According to DFT-r2SCAN, Ga2AlN3 in P3m1 has a unit cell volume (12 atoms) of 132.6 Å³.

According to PET-OMat-S (machine-learned potential), Ni2CuAg5 in P2/m, #10 has a unit cell volume of 122.2 Å³ and a number of atoms in the cell of 8.

According to DFT-r2SCAN, Zn2SiO4-V in Imma has a unit cell volume of 553.3 Å³, a number of formula units Z of 8 and a volume per atom of 9.880 Å³.

According to PET-MAD (a learned potential that was trained on r2SCAN), at its own relaxed structure and not DFT's, L21 Pd2HfGa has a unit cell volume (16 atoms) of 257.9 Å³.

At the r2SCAN0 level, Os2Si3 in Pbcn shows a unit cell volume of 548.4 Å³, a number of formula units Z of 8 and a volume per atom of 13.71 Å³.

At the DFT-PBEsol level, silver gallium sulfide in P3m1, #156 shows a unit cell volume (Z = 1) of 73.42 Å³.

According to DFT (LDA), KBeP in P-6m2, #187 has a unit cell volume (Z = 1) of 58.47 Å³ and a volume per atom of 19.49 Å³.

At the r2SCAN+U+rVV10 level, K2NaScAl2V8Si14O46 in P1 shows a unit cell volume (74 atoms) of 1263 Å³.

At the MACE-MPA-0 (machine-learned potential) level, Ge2SiN4 in Fd-3m, #227 shows a unit cell volume (56 atoms) of 537.2 Å³.

At the DFT-PBEsol level, Hf3Co3Ge2Si in P-62m shows a unit cell volume (9 atoms) of 129.6 Å³.

At the DFT-PBEsol level, ZnGeSi2P4 in I-4 shows a unit cell volume of 305.7 Å³ and a number of atoms in the cell of 16.

At the CHGNet 0.3.0 (machine-learned potential) level, SrGaSnH in P3m1, #156 shows a unit cell volume of 90.23 Å³ and a number of formula units Z of 1.

At the DFT-r2SCAN level, Ba5Ga5Sn in P-6m2, #187 shows a unit cell volume of 345.3 Å³, a number of atoms in the cell of 11 and a volume per atom of 31.39 Å³.

According to DFT-HSE06, RbCrVCl6 in P312, #149 has a unit cell volume of 257.5 Å³, a number of atoms in the cell of 9 and a volume per atom of 28.61 Å³.

According to PET-OMAD-S (machine-learned potential), SnSiO4 in I41md has a unit cell volume of 240.4 Å³ and a number of formula units Z of 4.

At the OFR2 level, Li2CdSiSe4 in I-4, #82 shows a unit cell volume (16 atoms) of 379.8 Å³.